First-principles data

Pb2YSbO6 (space group C2/c), at 300 K by r2SCAN → lattice thermal conductivity (a) 1.4 W/(m K), lattice thermal conductivity (b) 1.3 W/(m K), lattice thermal conductivity (c) 1.5 W/(m K)
rhombohedral Y8Si3PTe3 (space group R-3m, rhombohedral) by r2SCAN+rVV10 → states at the Fermi level 0.36 per eV per atom
Pd2NiPtSi2 (space group P21/m), 4 + 4 superlattice by r2SCAN+rVV10 (remark: doubtful: the k-mesh, or the interpolation on it, may be too coarse) → density of states within about 0.4 eV of the Fermi level 0.208 states/eV per atom
monoclinic Ti3O7H2 (space group C2/m, monoclinic) by r2SCAN → energy of formation -2.68 eV per atom
orthorhombic Zn9Pd2Ba3 (space group Immm, orthorhombic) by r2SCAN → unscreened plasma energy of free electrons 3.70 eV, least unscreened plasma energy over polarisations 3.08 eV, lowest plasmon 10.48 eV, plasmonic quality −ε1/ε2 at 633 nm 0.63, sunlight absorbed by an opaque piece 34 %, daylight through a 10 nm film 32 %
Ba3Ag2In4 (space group C2/m) by r2SCAN → field gradient Vzz (Ag) 14.3 ×10²¹ V/m², field gradient's asymmetry (Ag) 0.05
2H-WS2 (space group P63/mmc, hexagonal), Ta_W-Vac_S complex by r2SCAN → lowest energy found relative to the nearest pair (charge -1, 3.96 Å apart) 0.01 eV, lowest energy found relative to the nearest pair (charge -1, 4.6 Å apart) 0.06 eV, lowest energy found relative to the nearest pair (charge -1, 5.06 Å apart) 0.03 eV
monoclinic Ga7ZnAg3 (space group C2/m, monoclinic) by r2SCAN → energy of formation 0.11 eV per atom
W7Mo (space group Im-3m), (100) surface, ending in 4 W over W3Mo by r2SCAN → work function 4.14 eV
orthorhombic Zr6CCl14 (space group Cmce, orthorhombic) by r2SCAN → electron density of states mass 3.9 m_e, effective density of conduction states at 300 K 2e+20 per cm³, distance to the next conduction band 0.00 eV, hole mass 2.7 m_e, hole density of states mass 4.4 m_e, effective density of valence states at 300 K 2.3e+20 per cm³
orthorhombic Sn3MgCs2Se8 (space group P212121, orthorhombic) by PBE → energy of formation -0.76 eV per atom
orthorhombic Zn2Rh3Cr (space group Cmmm, orthorhombic) by r2SCAN with spin–orbit coupling → magnetic anisotropy constant 0.53 MJ/m³, magnetic anisotropy energy 0.27 meV per magnetic atom